Q: What does r²SCAN give for Ag$_2$SF (No. 74)?
A: The second-order elastic constant C$_{11}$ is 122 GPa, the second-order elastic constant C$_{13}$ is 71.7 GPa, the second-order elastic constant C$_{22}$ is 125 GPa, the second-order elastic constant C$_{23}$ is 60.2 GPa and the second-order elastic constant C$_{33}$ is 127 GPa.

Q: What does r²SCAN+rVV10 give for Ce1 Cl2 F4 (P2/m)?
A: The E$_{form}$ is -2.8 eV per atom.

Task: estimate the r²SCAN result for Pt2Mo-type VNi$_2$ (No. 71).
Answer: λ$_e$-ph 0.38, relative contribution of the three lowest phonon branches to λ 44 %, SC transition temperature (Tc) 0.26 K, T$_c$^aniso 0.67 K, McMillan T$_c$ 0.30 K and Allen–Dynes T$_c$ 0.31 K

Task: estimate the r²SCAN result for a random alloy of Pd0.492Pt0.508 (Fm-3m).
Answer: mixing energy -27.9 meV per atom, regular-solution coefficient of the mixing energy -0.111 eV per shared site, spin magnetisation per atom 0.33 Bohr magnetons per atom, crystallographic density D$_x$ 16.65 g/cm^3 and volume in excess of the Vegard's law prediction -0.2 %